DFT results

r²SCAN+rVV10 predicts that SnLa3 (Pm-3m) has a cell volume V of 125.8 Å³ and a number of formula units Z of 1. LDA gives SiN2O7 (P63/m) a cell volume V (20 atoms) of 189.1 Å³. PBEsol gives KLaC2O6 (Cm) a cell volume V (20 atoms) of 267.2 Å³ and a volume per atom of 13.36 Å³. r²SCAN+U gives Ba6Cm2Mo3O18 (P-1) a cell volume V (29 atoms) of 455.9 Å³ and a volume per atom of 15.72 Å³. PBE predicts that Be5W2N6 (P3m1) has a cell volume V (Z = 1) of 106.2 Å³. HSE06 gives Ni5Pd4Fe2 (C2/m) (remark: doubtful: the cells may be in different spin or electronic states, so their differences needn't come from the stated change) a cell volume V (22 atoms) of 289.2 Å³. PBEsol predicts that Al2NP (P1) (remark: doubtful: it relaxed to a cell whose proportions differ from the given one's by over 8%) has a cell volume V (8 atoms) of 117.3 Å³ and a volume per atom of 14.67 Å³. EAM (force field) gives W5Ni (Cmmm) a cell volume V of 184.4 Å³, a number of formula units Z of 2 and a volume per atom of 15.37 Å³. PBEsol predicts that Cu2PtIr (P4mm) has a cell volume V of 52.07 Å³ and a number of formula units Z of 1. PET-MAD-S 1.6 (machine-learned potential) predicts that NbTaAg2Cs4Se8 (F222) has a cell volume V of 2287 Å³ and a number of formula units Z of 4. BLYP predicts that SnLaO (P4/nmm) has a cell volume V of 151.1 Å³ and a number of atoms in the cell of 6. SevenNet-0 (machine-learned potential) predicts that CaSrSn2O6 (P4/mmm) has a cell volume V of 136.7 Å³, a number of formula units Z of 1 and a volume per atom of 13.67 Å³. r2SCAN predicts that ZrCs2ClBr5 (I4mm) has a cell volume V (Z = 2) of 650.7 Å³. r²SCAN+D3 gives 1T-nickel ditelluride (P-3m1) a cell volume V (3 atoms) of 67.26 Å³ and a volume per atom of 22.42 Å³. PBEsol gives CuBa2Se3 (P-6) a cell volume V of 228.1 Å³ and a number of formula units Z of 1. r2SCAN predicts that ZnCu2Ni (P4/mmm) has a cell volume V of 46.03 Å³, a number of formula units Z of 1 and a volume per atom of 11.51 Å³. r²SCAN+rVV10 predicts that Bi2Y3Te (Immm) has a cell volume V of 365.8 Å³ and a number of atoms in the cell of 12. MACE-MPA-0 (machine-learned potential) predicts that PdZnAu5W (Fmm2) has a cell volume V of 546.1 Å³ and a number of atoms in the cell of 32. PBEsol+D3 gives Sb4SiS8 (F-43m) a cell volume V of 1269 Å³, a number of formula units Z of 4 and a volume per atom of 24.41 Å³. PET-OMat-S (machine-learned potential) gives ScZrRuPt (I-4m2) a cell volume V (8 atoms) of 141.9 Å³. r2SCAN gives cubic spinel V2MgO4 a cell volume V (Z = 8) of 591.9 Å³. SevenNet-l3i5 (machine-learned potential) predicts that alpha-AgGaO2 (R-3m) has a cell volume V (hexagonal axes, 12 atoms) of 150.6 Å³. HSE06 gives zinc-blende SiGe (F-43m) a cell volume V of 170.7 Å³, a number of atoms in the cell of 8 and a volume per atom of 21.34 Å³. r2SCAN gives W2La2C3 (C2/m) a cell volume V (14 atoms) of 231.1 Å³ and a volume per atom of 16.51 Å³.